Pt₂Ba₅ in C2/c was studied in r²SCAN, where its energy above hull equals 63 meV/atom, its cohesive energy equals 3.66 eV/atom, its states at Fermi level equals 0.71 per eV per atom, its unenhanced Sommerfeld coefficient equals 11.76 mJ/(mol K²), its density equals 6.20 g/cm³ and its formation energy with spin-orbit coupling equals -0.544 eV/atom.
Al₂Ni₉Cr in P4/mmm was studied in r²SCAN, where its energy above hull equals 4 meV/atom, its cohesive energy equals 4.66 eV/atom, its states at Fermi level equals 0.74 per eV per atom, its unenhanced Sommerfeld coefficient equals 20.8 mJ/(mol K²) and its density equals 8.03 g/cm³.
Within r²SCAN, In₃Ag₂Sr₃ in Cmcm is found to have an energy above hull of 37 meV/atom, a cohesive energy of 2.74 eV/atom, a states at Fermi level of 0.66 per eV per atom, an unenhanced Sommerfeld coefficient of 12.40 mJ/(mol K²) and a density of 5.78 g/cm³.
SnCo₂Y₂SiC in Cm was studied in r²SCAN, where its energy above hull equals 103 meV/atom, its cohesive energy equals 5.29 eV/atom, its states at Fermi level equals 0.49 per eV per atom, its unenhanced Sommerfeld coefficient equals 8.19 mJ/(mol K²), its density equals 6.37 g/cm³ and its formation energy with spin-orbit coupling equals -0.538 eV/atom.
GaZn₇ in Fm3̄m was studied in r²SCAN, where its energy above hull equals 49 meV/atom, its cohesive energy equals 1.59 eV/atom, its states at Fermi level equals 0.31 per eV per atom, its unenhanced Sommerfeld coefficient equals 5.84 mJ/(mol K²) and its density equals 7.44 g/cm³.
IrNi₉Co₂ in P4/mmm was studied in r²SCAN, where its energy above hull equals 33 meV/atom, its cohesive energy equals 4.85 eV/atom, its states at Fermi level equals 1.13 per eV per atom, its unenhanced Sommerfeld coefficient equals 31.8 mJ/(mol K²), its density equals 10.56 g/cm³ and its formation energy with spin-orbit coupling equals 0.019 eV/atom.
Within r²SCAN, Ba2CuGeSi2 in Fmmm is found to have an energy above hull of 1 meV/atom, a cohesive energy of 4.06 eV/atom, a states at Fermi level of 0.16 per eV per atom, an unenhanced Sommerfeld coefficient of 2.22 mJ/(mol K²) and a density of 5.02 g/cm³.
Within r²SCAN, Sn₃Eu in Pm3̄m is found to have an energy above hull of 0.0 meV/atom, a cohesive energy of 3.46 eV/atom, a states at Fermi level of 0.31 per eV per atom, an unenhanced Sommerfeld coefficient of 2.92 mJ/(mol K²), a density of 7.84 g/cm³ and a formation energy with spin-orbit coupling of -0.477 eV/atom. When it is measured, the formation enthalpy is -50.48 kcal/mol (AuCu3 type).
Co₃Lu₂Si₅ in C2/c was studied in r²SCAN, where its energy above hull equals 0.0 meV/atom, its cohesive energy equals 5.31 eV/atom, its states at Fermi level equals 0.30 per eV per atom, its unenhanced Sommerfeld coefficient equals 7.0 mJ/(mol K²) and its density equals 7.87 g/cm³.
AgCu₇ in P4/mmm was studied in r²SCAN, where its energy above hull equals 50 meV/atom, its cohesive energy equals 3.72 eV/atom, its states at Fermi level equals 0.29 per eV per atom, its unenhanced Sommerfeld coefficient equals 5.44 mJ/(mol K²) and its density equals 9.39 g/cm³.
NbSc₆O₁₂ in R3̄ was studied in r²SCAN, where its energy above hull equals 72 meV/atom, its cohesive energy equals 6.93 eV/atom, its states at Fermi level equals 0.43 per eV per atom, its unenhanced Sommerfeld coefficient equals 19.4 mJ/(mol K²) and its density equals 4.24 g/cm³.
Within r²SCAN, RhSc₂Ge₂ in C2/m is found to have an energy above hull of 24 meV/atom, a cohesive energy of 5.22 eV/atom, a states at Fermi level of 0.41 per eV per atom, an unenhanced Sommerfeld coefficient of 4.90 mJ/(mol K²) and a density of 6.27 g/cm³.
Within r²SCAN, ZnPtPdY in R3m is found to have an energy above hull of 81 meV/atom, a cohesive energy of 4.74 eV/atom, a states at Fermi level of 0.40 per eV per atom, an unenhanced Sommerfeld coefficient of 3.76 mJ/(mol K²), a density of 10.14 g/cm³ and a formation energy with spin-orbit coupling of -0.872 eV/atom.
Sn₂Rh₃Ca in P6mm was studied in r²SCAN, where its energy above hull equals 0.0 meV/atom, its cohesive energy equals 4.76 eV/atom, its states at Fermi level equals 0.45 per eV per atom, its unenhanced Sommerfeld coefficient equals 6.36 mJ/(mol K²), its density equals 8.14 g/cm³ and its formation energy with spin-orbit coupling equals -0.599 eV/atom.
Ga₄Pt₅La₂ in Fmmm was studied in r²SCAN, where its energy above hull equals 55 meV/atom, its cohesive energy equals 5.31 eV/atom, its states at Fermi level equals 0.43 per eV per atom, its unenhanced Sommerfeld coefficient equals 11.1 mJ/(mol K²), its density equals 11.94 g/cm³ and its formation energy with spin-orbit coupling equals -0.964 eV/atom.
Within r²SCAN+rVV10, UHTeBr in R3m is found to have an energy above hull of 27 meV/atom, a cohesive energy of 4.15 eV/atom, a states at Fermi level of 0.06 per eV per atom, an unenhanced Sommerfeld coefficient of 0.60 mJ/(mol K²), a density of 7.64 g/cm³ and a formation energy with spin-orbit coupling of -1.068 eV/atom.
MgNi2IrC in P4/mmm was studied in r²SCAN, where its energy above hull equals 49 meV/atom, its cohesive energy equals 5.28 eV/atom, its states at Fermi level equals 0.32 per eV per atom, its unenhanced Sommerfeld coefficient equals 3.75 mJ/(mol K²), its density equals 9.72 g/cm³ and its formation energy with spin-orbit coupling equals -0.124 eV/atom.
TiMn5Rh6 in Cmmm was studied in r²SCAN, where its energy above hull equals 0.0 meV/atom, its cohesive energy equals 5.02 eV/atom, its states at Fermi level equals 0.55 per eV per atom, its unenhanced Sommerfeld coefficient equals 15.5 mJ/(mol K²) and its density equals 9.26 g/cm³.
Within r²SCAN, MnCo in Pm-3m is found to have an energy above hull of 71 meV/atom, a cohesive energy of 4.10 eV/atom, a states at Fermi level of 0.74 per eV per atom, an unenhanced Sommerfeld coefficient of 3.50 mJ/(mol K²) and a density of 8.24 g/cm³.
YPd3In2 in Pnma was studied in r²SCAN, where its energy above hull equals 0.0 meV/atom, its cohesive energy equals 4.33 eV/atom, its states at Fermi level equals 0.36 per eV per atom, its unenhanced Sommerfeld coefficient equals 5.10 mJ/(mol K²) and its density equals 9.25 g/cm³.
Within r²SCAN, PdRhY₂ in P4/mmm is found to have an energy above hull of 14 meV/atom, a cohesive energy of 5.33 eV/atom, a states at Fermi level of 0.59 per eV per atom, an unenhanced Sommerfeld coefficient of 5.60 mJ/(mol K²) and a density of 7.77 g/cm³.
Within r²SCAN, PdIr₂Co in R3̄m is found to have an energy above hull of 71 meV/atom, a cohesive energy of 5.71 eV/atom, a states at Fermi level of 1.22 per eV per atom, an unenhanced Sommerfeld coefficient of 11.52 mJ/(mol K²), a density of 16.68 g/cm³ and a formation energy with spin-orbit coupling of 0.050 eV/atom.
Pd₂Ca₅Ge in I4/mcm was studied in r²SCAN, where its energy above hull equals 29 meV/atom, its cohesive energy equals 3.44 eV/atom, its states at Fermi level equals 0.51 per eV per atom, its unenhanced Sommerfeld coefficient equals 9.68 mJ/(mol K²) and its density equals 3.81 g/cm³.
Within r²SCAN, Ir₂FeY₂ in Immm is found to have an energy above hull of 2 meV/atom, a cohesive energy of 6.14 eV/atom, a states at Fermi level of 0.60 per eV per atom, an unenhanced Sommerfeld coefficient of 7.05 mJ/(mol K²), a density of 10.38 g/cm³ and a formation energy with spin-orbit coupling of -0.703 eV/atom.